[r²SCAN+D3(BJ)] 1T-HfS2, +3.6% uniaxial strain along [1-100], other dimensions held: average nearest-neighbor distance ⟨dNN⟩ = 2.540 Å, shortest Hf–X distance (X in the first shell) = 2.540 Å, maximum first-shell Hf–neighbour separation r_max = 2.570 Å
[r²SCAN+rVV10] Sn2CdO2I2 (C2/m, no. 12), on the lattice of CdSn2O2Br2: average nearest-neighbor distance ⟨dNN⟩ = 2.390 Å, average I-site bond length (2 nearest neighbors) = 2.916 Å